Simulation summary

HSE06 run on Li3(TeO3)(OH) in P2_1/m finished: calculated energy gap = 5.0 eV
r2SCAN run on Ca2Mg5Au3 in Cmc2_1 finished: number of electrons in occupied 5d states per Au atom = 9.8, occupied Au 5d band centre relative to EF = -5.07 eV
r2SCAN run on Sc2(CN2)3 in R-3c finished: stiffness matrix element C11 = 92.6 GPa, stiffness matrix element C12 = 51.0 GPa, stiffness matrix element C13 = 71.6 GPa, stiffness matrix element C33 = 366 GPa, stiffness matrix element C44 = 24.2 GPa, stiffness matrix element C14 = 1.9 GPa
r2SCAN run on BaEu6H2Si3B6O26 in P6mm finished: principal EFG component Vzz at the Ba site = 14.0 ×10²¹ V/m², (Vxx − Vyy)/Vzz at the Ba site = 0.00, size of the Ba NMR quadrupolar coupling CQ = 79.7 MHz, highest pure quadrupole resonance frequency of barium = 39.9 MHz, principal EFG component Vzz at the H site = 4.00 ×10²¹ V/m², (Vxx − Vyy)/Vzz at the H site = 0.00
r2SCAN run on Y2Ta4Zn3N3 in C2/c finished: DOS at EF with SOC = 0.45 per eV per atom, binding energy per atom relative to free atoms (SOC included) = 5.61 eV/atom
r2SCAN+rVV10 run on Cs2W(O2)4 in P2_1/c, (010)-oriented surface (remark: about 0.6 eV less on a face of like energy) finished: E_vac − E_CBM (semilocal DFT) = 2.54 eV, surface IE (semilocal DFT) = 5.42 eV
r2SCAN run on PaIrPd2 in P4/mmm finished: ωp = 0.81 eV, Fermi velocity vF (rms) = 1.49 ×10⁵ m/s, ρ0 × λ = 124 ×10⁻¹⁶ Ω m², ħω_p,min = 0.79 eV, max. plasma freq. = 0.83 eV, ρ0λ along the best axis = 99.1 ×10⁻¹⁶ Ω m²
PET-OMat-S (machine-learned potential) run on PdNi2Al in P4/mmm, under 7.5 GPa finished: minimum optical phonon frequency ω_min at the Γ point (imaginary modes negative) = 157.0 cm⁻¹
r2SCAN+rVV10 run on anti-Th3P4-type Gd4Sb3 finished: size of the Sb NMR quadrupolar coupling CQ = 88.3 MHz, highest pure quadrupole resonance frequency of antimony = 26.5 MHz
r2SCAN run on BaAg2TiF8 in P2/m, under 8 GPa finished: total (electronic + ionic) dielectric constant = 8
r2SCAN run on LuInSe2 in R3m finished: calculated energy gap = 0.8 eV
r2SCAN run on Sc3Au2In in P4/mmm finished: ρλ along the worst axis = 13.7 ×10⁻¹⁶ Ω m²
r2SCAN+U run on Ba6Sr4Mg2Ga2OsTa2W3O30 in Immm (remark: without LO-TO splitting) finished: highest optical phonon frequency at Γ = 836 cm⁻¹
r2SCAN+rVV10 run on Y5Fe2Te2 in Cmcm, (021)-oriented surface, outermost layer Y, subsurface Y and YTe finished: local magnetic moment of the topmost Fe atoms = 2.26 μB
r2SCAN run on TmPtAl in Pnma finished: Tc for a Coulomb pseudopotential of 0.10 with 4f moments neglected = 0.19 K, Tc for a Coulomb pseudopotential of 0.16 with 4f moments neglected = 0.00 K
r2SCAN run on ordered Cd0.75Zn0.25S in P-43m finished: thermal-expansion term (dE_g/dT)_TE at 300 K = -0.04 meV/K, ΔEg from zero-point lattice expansion = -13 meV, thermal expansion (TE) correction to the static-lattice bandgap at 300 K = -17 meV
r2SCAN with HSE06 band edges run on AlVO4 in C2/m, point defect Cl_O, Wyckoff position 4i (0.14, 0, 0.01), at the chemical potential limit that most favours the defect (remark: further charges may be stable) finished: formation energy ΔEf with the Fermi level at the center of the bandgap = 1.34 eV
r2SCAN+D3(BJ)-ATM run on Y2AlN3 in Immm, +2.4% biaxial (010) strain at constant perpendicular cell length finished: minimum optical phonon frequency ω_min at the Γ point (imaginary modes negative) = -291.3 cm⁻¹, direction-averaged optical dielectric constant = 7.681, zero-frequency electronic refractive index (directional average) = 2.771
r2SCAN with HSE06 band edges run on Sr2In2O5 in C2/m, point defect H_i, growth conditions giving the lowest defect formation energy finished: formation energy ΔEf with the Fermi level at the center of the bandgap = -0.03 eV
r2SCAN+U run on Ba3MnHf2O9 in P-3m1, 600 K finished: lattice thermal conductivity κL in the a direction = 4.0 W/(m K), LTC along the b-axis = 4.0 W/(m K), phonon thermal conductivity parallel to c = 4.0 W/(m K)
r2SCAN with HSE06 band edges run on HfZrO4 in P21, As on O's site, site 2a at 0.43 0.14 0.37 (remark: further charges may be stable) finished: zero-phonon line (ZPL) for hole capture at q = -1 = 3.28 eV, mean phonon energy of the q → q + 1 hole-capture transition with q = -1 = 58 meV, emission peak energy for radiative hole capture in charge state -1 = 2.39 eV
EAM (force field) run on NiCu4 in I4/mmm finished: minimum optical phonon frequency ω_min at the Γ point (imaginary modes negative) = 104.4 cm⁻¹
r2SCAN run on MgRhIn in P4_2/mmc (remark: metallic, and in good metals electrons carry most of the heat) finished: K/μ = 1.92, longitudinal speed of sound = 4.96 km s⁻¹, vt = 2.75 km s⁻¹, average acoustic velocity = 3.06 km s⁻¹, Debye temperature = 335 K, κL,min = 0.78 W/(m K)
r2SCAN+rVV10 run on I4/mmm MoSi2(001) on I41md NbP(001) finished: shortest nearest-neighbor distance across the interface = 2.54 angstrom
HSE06 run on Rb2LaGdO4 in P-3m1 finished: calculated smallest direct band-gap energy Eg,dir = 5.04 eV
r2SCAN+rVV10 run on Si10.4Nb10.1Ta8.6Pb1.5O69.3 glass (remark: a learned potential made the glass) finished: average Born dynamical charge of niobium = 5.59 e, average Born dynamical charge of oxygen = -2.21 e, average Born dynamical charge of lead = 3.07 e, average Born dynamical charge of silicon = 3.89 e, average Born dynamical charge of tantalum = 5.81 e
HISS run on MoRu2Zn in Fm-3m, under 10 GPa finished: DOS within ~0.2 eV of EF = 0.076 states/eV per atom
r2SCAN run on KCuZrS3 in Cmcm, 300 K finished: third- to second-order force ratio F3/F2 in percent at classical thermal displacements = 22, four-phonon share of heat-carrying phonon scattering in per cent = 17, percentage contribution of tunneling to thermal conductivity = 8
r2SCAN+rVV10 run on Ti2TeS6 in C2/m finished: convex hull distance ΔE_hull = 64 meV/atom, cohesive energy Ec = 4.39 eV/atom, density = 3.55 g/cm^3, DFT+SOC formation energy = -0.963 eV/atom
r2SCAN+SOC run on half-Heusler HfPdSn (remark: The undoped crystal's own electrons and holes change the coefficient by 10 μV/K or more up to 10¹⁹ per cm³ at 600 K and up to 10²⁰ at 900 K, and the second set's often at heavier doping and lower temperature too. Those values, of which some even have their sign reversed, hang on the gap, and on giving electrons and holes the same relaxation time. HSE06 gives these bands a gap of 0.57 eV) finished: Seebeck coefficient S of the undoped material at 300 K = -107 μV K⁻¹, Seebeck coefficient S of the undoped material at 600 K = -50 μV K⁻¹, Seebeck coefficient S of the undoped material at 900 K = -33 μV K⁻¹
r2SCAN run on CaU2Si2O10(OH)2·5H2O in P2_1 finished: electron effective mass along [010] = 15 m_0
r2SCAN+U run on NiPt2O6 in P-31m finished: ρλ along the worst axis = 63.4 ×10⁻¹⁶ Ω m², spin polarisation of the current = -100 %